Calculated properties

With r2SCAN meta-GGA, we obtain for an In2GaTe3(20-1) slab (#12) a surface ionization energy of 5.27 eV.
Calculations on a CsPbPSe4(010) slab (#62) (terminated by half a layer of Se over CsPbPSe2, from the bulk band edges) with r2SCAN+rVV10 yield a surface ionization energy of 5.34 eV.
With r2SCAN meta-GGA, we obtain for a kappa-AlF3(310) slab (terminated by AlF3 over 2 F, from the bulk band edges) a surface ionization energy of 10.67 eV.
Calculations on a HgIn2Te2(0001) slab (#164) with r2SCAN+rVV10 yield a surface ionization energy of 5.54 eV.
Calculations on the (0001) surface of Ba2Nb15O32 (R-3) with r2SCAN meta-GGA yield a surface ionization energy of 4.28 eV.
Calculations on an AlCl3(310) slab (#214) with r2SCAN meta-GGA yield a surface ionization energy of 8.29 eV.
With HSE06 hybrid DFT, we obtain for the (010) surface of Mg2CdS3 (Fdd2) (ending in MgCdS2 over S, from the bulk band edges) a surface ionization energy of 7.10 eV.
With r2SCAN meta-GGA, we obtain for the (001) surface of LiPrO2 (P21/c) (ending in O over LiPrO, from the bulk band edges) (remark: 4f levels left out) a surface ionization energy of 5.66 eV.
Calculations on a CsNa2BO3(011) slab (#59) (terminated by CsNa over O, from the bulk band edges) with r2SCAN meta-GGA yield a surface ionization energy of 2.85 eV.
With HSE06 hybrid DFT, we obtain for a ZnBeS2(100) slab (#33) (terminated by ZnBeS2 over ZnBeS2, from the bulk band edges) a surface ionization energy of 6.88 eV.
Calculations on the (001) surface of CaP4 (P21/c) (ending in Ca over P, from the bulk band edges) with HSE06 hybrid DFT yield a surface ionization energy of 4.16 eV.
With r2SCAN+rVV10, we obtain for the (100) surface of MgCl2·H2O (Pnma) (ending in Cl over H, from the bulk band edges) a surface ionization energy of 7.94 eV.
Calculations on the (10-10) surface of YH3 (P63cm) (ending in H over YH, H and YH3, from the bulk band edges) with r2SCAN meta-GGA yield a surface ionization energy of 2.89 eV.
Calculations on a Sc2Te3(001) slab (#71) (terminated by half a layer of Te over Sc, from the bulk band edges) with HSE06 hybrid DFT yield a surface ionization energy of 5.60 eV.
Calculations on a BaSe2O5(011) slab (#14) (terminated by half a layer of O over Se, O, O, Se, half a layer of O and O, from the bulk band edges) with r2SCAN meta-GGA yield a surface ionization energy of 6.85 eV.
With r2SCAN+rVV10, we obtain for a La3Au3Sb4(110) slab (#220) (terminated by half a layer of Sb over LaAu, from the bulk band edges) a surface ionization energy of 4.85 eV.